Computed values

compound & symmetry & functional & result \\
\hline
lithium tetrahydrogallate & I41/amd, #141 & r2SCAN+rVV10 & density 2.20 g/cm³; cohesive energy 2.47 eV/atom \\
VGa3 & I4/mmm & PBEsol & logarithmic mean energy of the phonons that couple 22.4 meV; product of λ and the phonons' mean square energy 43 meV² \\
ScInAlN3 & P3m1, #156 & PBEsol0 & calculated smallest direct gap 4.255 eV \\
KV2O4 & P21/m, #11 & PBE & density 3.58 g/cm³; energy above competing phases 31 meV/atom; cohesive energy 5.70 eV/atom; states at Fermi level 0.66 per eV per atom \\